Computed values

r2SCAN+rVV10 gives C₄H₆CdO₂S₄ in C2/c, #15 an elastic tensor component C44 of 8.1 GPa, an elastic tensor component C55 of 9.1 GPa, an elastic tensor component C66 of 13.3 GPa, an elastic tensor component C15 of -3.7 GPa, an elastic tensor component C25 of 3.4 GPa and an elastic tensor component C35 of -1.8 GPa.

PBEsol predicts that TaNbGe3As in Cm has a lowest q = 0 optical phonon frequency ν_opt (minus sign if imaginary) of 88.74 cm^-1.

r2SCAN gives VNiPt4 in Cmmm a net magnetic moment μ of 0.17 μB/atom.

r2SCAN+rVV10 predicts that BaAgAs in I4₁md, #109 has an electric field gradient Vzz at As of -12.9 ×10²¹ V/m², a ηQ(As) of 0.05, an abs(CQ) for As of 97.2 MHz and a frequency of the uppermost As NQR line of 48.6 MHz.

r2SCAN gives Mg2TaPt3Sb3 in Cc a formation energy relative to the convex hull of 0.0 meV/atom, a cohesive energy Ec of 4.75 eV atom⁻¹, a density ρ of 10.52 g/cm^3 and a formation enthalpy with spin-orbit coupling of -0.729 eV atom⁻¹.

r2SCAN gives Nb₂MoZn in P4/mmm, #123 (-2.25% [110] uniaxial strain) a lowest q = 0 optical phonon frequency ν_opt (minus sign if imaginary) of 132.6 cm^-1.

r2SCAN with HSE06 band edges gives Co on Ge's site in BaGe2O5 in Cmce (site 8f at 0 0.17 0.82) a ZPL for capture of a valence-band hole (initial charge state -1) of 2.04 eV, a Franck–Condon relaxation energy on hole trapping by the -1 charge state of 0.69 eV, an average phonon energy ⟨ħω⟩ for hole trapping at a defect of charge -1 of 64 meV, a HR factor S, lower limit (h⁺ capture, charge state -1) of 10.7, a classical nonradiative hole-trapping barrier (defect charge -1 before capture) of 0.67 eV and a vertical emission energy for radiative hole capture by the -1 state of 1.35 eV.

PBEsol predicts that Zn substituting for Fe in Zr3Fe in P4/mmm (1 in 8) (remark: doubtful) has a cell spin magnetic moment of 4.339 μB.

r2SCAN+rVV10 with HSE06 band edges gives the As_Se defect in SrLaAsSe in R3m, #160 a (0/-1) acceptor level above the valence band of 0.03 eV and a (0/-1) acceptor level below the conduction band of 1.33 eV.

r2SCAN with spin–orbit coupling predicts that holes in Mg₄ZrN₄ in P1̄, #2 has a Seebeck coefficient S at T = 600 K and doping concentration 1e+18 cm⁻³ of 752 uV/K, a Seebeck coefficient S at T = 600 K and doping concentration 1e+19 cm⁻³ of 553 uV/K, a Seebeck coefficient S at T = 600 K and doping concentration 1e+20 cm⁻³ of 356 uV/K and a Seebeck coefficient S at T = 600 K and doping concentration 1e+21 cm⁻³ of 163 uV/K.

HSE06 gives Cu₂SnSiO₆ in Pmm2, #25 (+1.5% shear, axes [100] and [010]) (remark: not the ground state) a net magnetic moment μ of 0.20 μB/atom.

rigid-ion Morse (force field) predicts that Ba3Ti2O7 in Fmm2 (remark: doubtful) has a cell volume per atom of 14.3 Å^3/atom.

r2SCAN shifted to the HSE06 gap predicts that Na₃Fe₂S₄ in Pnma, #62 has a long-wavelength refractive index of 2.21, an electronic part of the relative permittivity (εel) of 4.88, an index of refraction at 589 nm of 2.39, a birefringence in the long-wavelength limit of 0.296, a Δn at 589 nm of 0.430 and a lowest photon energy with direct absorption coefficient α_dir ≥ 1 μm⁻¹ of 2.76 eV.

r2SCAN gives MnFe₅Pt₆ in Cmmm, #65 a density of states at the Fermi level with spin-orbit coupling of 0.50 per eV per atom and a cohesive energy per atom with spin-orbit coupling (SOC) of 5.13 eV atom⁻¹.

r2SCAN gives LaYV₂O₈ in I4̄m2, #119 (remark: signs depend on the cell's orientation) a piezoelectric strain coefficient d15 of 1.7 pC/N and a piezoelectric strain coefficient d31 of -0.5 pC/N.

r2SCAN with spin–orbit coupling predicts that Na₅CaBr₇ in Cmcm, #63 has a hole-band spin splitting of 0.00 meV, a spin-splitting parameter α of the valence band of 0.00 eV Å, a spin splitting of the conduction band of 0.00 meV and a conduction-band spin-splitting coefficient α of 0.00 eV Å.

r2SCAN gives MgZr in P4/nmm, #129 a ΔEf of -0.02 eV atom⁻¹.

r2SCAN with HSE06 band edges gives the V_Sr defect in SrAgP in P6₃/mmc, #194 (at the chemical potential limit most favorable to the defect) a defect formation energy of the 0 charge state for EF at the valence band edge of 1.20 eV, a defect formation energy of the -1 charge state for EF at the valence band edge of 1.21 eV and a defect formation energy of the -2 charge state for EF at the valence band edge of 1.23 eV.

HSE06 with spin–orbit coupling gives AlGeSe in R3̄m, #166 an undoped conductivity σ divided by scattering time τ at 600 K of 4.2e-05 ×10¹⁸ per Ω m s and an undoped conductivity σ divided by scattering time τ at 900 K of 0.0042 ×10¹⁸ per Ω m s.

r2SCAN gives Y₅Rh₃ in P1̄, #2 a ρλ along the worst axis of 35.6 ×10⁻¹⁶ Ω m².

r2SCAN gives neodymium orthotantalate (NdTaO₄) in P2₁/c, #14 a m*_DOS (electrons) of 3.1 m_0, a 300 K effective density of conduction-band states NC of 1.4e+20 cm⁻³, an energy difference between the first and second conduction bands of 0.00 eV, a hole eff. mass of 3.7 m_0, a mh* (DOS) of 5.4 m_0 and a valence band effective density of states Nv at 300 K of 3.1e+20 cm⁻³.

PBEsol gives silver indium ditelluride (AgInTe₂) in P3m1, #156 ((0001) biaxial strain, ε = +1.6%) a density of electronic states g(E) within roughly 0.2 eV on either side of the Fermi level of 0.171 states/eV per atom, an average Fermi velocity of 2.892 10⁵ m/s, an E(ε) − E(0) of 4.172 meV/atom and a mean in-plane stress σ∥ (positive = tensile) of 1.234 GPa.

r2SCAN predicts that the 151Eu Mössbauer spectrum of Eu₈In₃ in P1̄, #2 has a mean IS (vs. EuF₃) of -6.8 mm/s.

r2SCAN gives Mg₃PdPt₂Ga₃ in P6̄2m, #189 a ρλ along the worst axis of 14.4 ×10⁻¹⁶ Ω m².